Computed values

| Crystal | Symmetry | Case | measured | Method | Result |
|---|---|---|---|---|---|
| beta-SrCN₂ | - | yttrium-for-strontium substitution | - | r2SCAN with HSE06 band edges | (+1/−1) level relative to the valence band maximum 4.13 eV; (+1/−1) level's depth below the conduction band minimum 0.25 eV |
| AgAlSe₁.₇₉₂S₀.₂₀₈ | I4̄2d | random solid solution | - | HSE | computed Eg (with SOC) 2.34 eV; computed bowing parameter b of the energy gap 0.27 eV |
| alpha-SnS | Pnma | - | band gap 1.09 eV (orthorhombic, 300 K) | r2SCAN+rVV10 | computed band gap 1.0 eV |
| Ag₂ZrTeO₆ | Fm3̄m | - | - | r²SCAN | density of states effective mass for electrons 0.34 m₀; effective density of states in the conduction band at 300 K 5.1e+18 cm^-3; ΔE to next CB 1.89 eV; effective mass (holes) 3.0 m₀; m*_DOS,h 5.9 m₀; valence-band effective DOS at 300 K 3.6e+20 cm^-3 |